According to r2SCAN+U+rVV10, CdCrF5 [Immm] has a total spin moment per formula unit of 0.00 μB.

At the DFT (LDA) level, MgLa2CrO6 [R-3] (remark: another spin order may be lower) shows a net moment per formula unit of 2.0 μB.